First-principles data

| Crystal | Symmetry | Functional | Result |
|---|---|---|---|
| Rb2V3F8 | C2/m, monoclinic | hybrid DFT (HSE06) | max. abs. magnetic moment per V atom (within atomic spheres) 2.27 μB |
| YCo | R-3m, rhombohedral | r2SCAN+rVV10 | reflectivity for light of wavelength 450 nm 49 %; reflectivity for light of wavelength 550 nm 53 %; reflectivity for light of wavelength 633 nm 50 %; reflectivity for light of wavelength 650 nm 50 % |